First-principles data

| Formula | Space group | Theory | Result |
|---|---|---|---|
| cubic HfRhCoGa | F-43m, no. 216 | PET-OMat-S (machine-learned potential) | unit-cell volume (16 atoms) 236.6 Å³ |
| orthorhombic InB2N3 | Fmm2, no. 42 | rev-vdW-DF2 | conventional cell volume 263.3 Å³; number of atoms in the cell 24; volume per atom 10.97 Å³ |
| orthorhombic lithium hafnate (Li2HfO3) | Cmmm, no. 65 | r2SCAN | volume of the conventional unit cell (12 atoms) 126.7 Å³ |
| K7Ga9S16 | P1 | r2SCAN+rVV10 | unit cell volume 1556 Å³; number of formula units Z 2 |
| triclinic HfZrSe4I4 | P1, no. 1 | r2SCAN+D3(BJ) | unit cell volume 322.2 Å³; number of formula units Z 1 |
| cubic perovskite strontium metasilicate | - | MACE-MPA-0 (machine-learned potential) | cell volume (Z = 1) 50.34 Å³ |
| ilmenite-type zinc metastannate | R-3, no. 148 | r2SCAN | cell volume (hexagonal axes, Z = 6) 341.9 Å³ |
| Ra2GdBiO6 | R-3 | r2SCAN | unit cell volume (hexagonal axes) 501.0 Å³; number of atoms in the cell 30; volume per atom 16.70 Å³ |
| orthorhombic VPd | Pmma, no. 51 | HSE06 | cell volume V (Z = 2) 55.14 Å³ |
| orthorhombic Ca2CdZnSe4 | Amm2, no. 38 | BEEF-vdW | volume of the conventional unit cell (16 atoms) 506.1 Å³ |
| NbPt2S4Se2 | C2/m | rev-vdW-DF2 | unit cell volume (18 atoms) 363.9 Å³ |
| cubic magnesium telluride (MgTe) | Fm-3m, no. 225 | PET-MAD-S 1.6 (machine-learned potential) | unit cell volume 210.9 Å³; number of atoms in the cell 8 |
| tetragonal LiMgInSn | P4mm, no. 99 | PBEsol | cell volume 85.64 Å³; number of atoms in the cell 4 |
| hexagonal Pd2Te | P63/mmc, no. 194 | r2SCAN | volume of the conventional unit cell (6 atoms) 117.1 Å³ |
| Ba3GaSn2O9 | P-3m1 | r2SCAN | cell volume V 205.8 Å³; number of formula units Z 1 |
| trigonal Ti3CrCo2 | P-3m1, no. 164 | r2SCAN | volume of the unit cell (Z = 1) 80.70 Å³ |
| monoclinic Y11Sb5O28 | Pm, no. 6 | r2SCAN | cell volume V (44 atoms) 587.0 Å³; volume per atom 13.34 Å³ |
| cubic Ba2CdSeO6 | Fm-3m, no. 225 | MS2 | volume of the unit cell 548.4 Å³; number of formula units Z 4 |
| SnPtS2Se2 | Imm2 | r2SCAN | unit cell volume (24 atoms) 572.7 Å³ |
| monoclinic Pt2Co2SiGe3 | Pm, no. 6 | PET-OMat-S (machine-learned potential) | conventional cell volume 117.5 Å³; number of atoms in the cell 8 |
| BeRuTi2 | P4/mmm | PBEsol | cell volume (4 atoms) 53.90 Å³; volume per atom 13.47 Å³ |
| SrAl2HfO6 | R32 | MACE-MPA-0 (machine-learned potential) | unit-cell volume (hexagonal axes) 315.2 Å³; number of formula units Z 3 |
| rhombohedral Eu2SI | R-3m, no. 166 | r2SCAN+rVV10 | unit-cell volume (hexagonal axes, 12 atoms) 349.1 Å³; volume per atom 29.09 Å³ |
| Ni2GeS4 | Fd-3m | HSE06 | unit cell volume (Z = 8) 924.5 Å³; volume per atom 16.51 Å³ |
| rhombohedral BaSrCa2Zr2Ti2O12 | R3m, no. 160 | PBEsol | conventional cell volume (hexagonal axes) 781.9 Å³; number of formula units Z 3 |
| orthorhombic SrAl | Cmcm, no. 63 | PBEsol | volume of the unit cell (Z = 4) 260.1 Å³; volume per atom 32.51 Å³ |
| trigonal CsSrSbBr6 | P312, no. 149 | PET-MAD-S 1.6 (machine-learned potential) | conventional cell volume 402.6 Å³; number of formula units Z 1 |
| tetragonal YTi2Co2 | I4/mmm, no. 139 | PBEsol | unit-cell volume (10 atoms) 163.2 Å³; volume per atom 16.32 Å³ |
| tetragonal ordered Sn0.5Ge0.5O2 | P-421m, no. 113 | PBEsol | unit cell volume (12 atoms) 129.1 Å³ |
| tetragonal WIn8 | I4/mmm, no. 139 | r2SCAN | volume of the unit cell 421.5 Å³; number of atoms in the cell 18 |
| monoclinic AuCrSnTe5 | Cm, no. 8 | r2SCAN+rVV10 | unit cell volume (96 atoms) 2769 Å³ |
| TiTa8 | I4/mmm | r2SCAN | unit-cell volume 322.6 Å³; number of atoms in the cell 18; volume per atom 17.92 Å³ |